PBEsol run on vanadium trioxide (R3̄m) finished: volume of the unit cell (hexagonal axes) = 273.3 Å³, number of atoms in the cell = 15
r²SCAN-L run on Pb₅CuY (P4/mmm) finished: volume of the unit cell (Z = 1) = 194.9 Å³
PET-OMAD-S (machine-learned potential) run on scheelite-type LuVO4 (I41/a) finished: cell volume (24 atoms) = 271.5 Å³
PBE run on MoCaSr₂O₆ (Fm3̄m) finished: volume of the unit cell (40 atoms) = 576.9 Å³
MS2 run on Sr2MgS2I2 (I4/mmm) finished: volume of the conventional unit cell = 412.4 Å³, number of atoms in the cell = 14
r2SCAN run on NaMg6Hf11Cd3ZnB30 (P31m) finished: cell volume V (52 atoms) = 643.2 Å³
Stillinger-Weber (force field) run on Hg₄CdS₄Te (I4̄m2) finished: cell volume V = 531.0 Å³, number of formula units Z = 2
r2SCAN run on Zn₁₁Nd₃ (Immm) finished: unit cell volume (Z = 2) = 516.0 Å³, volume per atom = 18.43 Å³
r2SCAN run on ZnAg₂GeSe₂Te₂ (C2) finished: cell volume = 440.8 Å³, number of formula units Z = 2
r2SCAN run on Be₂LiNa₂H₇ (P4̄2₁m) finished: unit cell volume (24 atoms) = 242.6 Å³
PBEsol run on GaSrSiH (P3m1) finished: unit cell volume (4 atoms) = 72.35 Å³, volume per atom = 18.09 Å³
r2SCAN run on Mn2Rh3O8H (R-3m) finished: unit-cell volume (hexagonal axes) = 420.0 Å³, number of atoms in the cell = 42, volume per atom = 10.00 Å³
MACE-MPA-0 (machine-learned potential) run on Cu2HgIn2S5 (Cm) finished: conventional cell volume (Z = 2) = 459.1 Å³
HSE06 run on Zn2AlIn3Si2N8 (C2) finished: volume of the unit cell = 386.4 Å³, number of atoms in the cell = 32, volume per atom = 12.08 Å³
GFN1-xTB (tight binding) run on boron arsenide (R3̄m) finished: cell volume V (hexagonal axes) = 161.5 Å³, number of atoms in the cell = 12
PBE+D3(BJ) run on GaIn₂S₄ (P3m1) finished: volume of the conventional unit cell (Z = 1) = 167.2 Å³